According to r2SCAN, Y3MgH4 (P4/mmm) (species: H2) has an energy to give off H2 of 2.40 eV per molecule and a mass that the first step gives off as H2 of 1.37 %.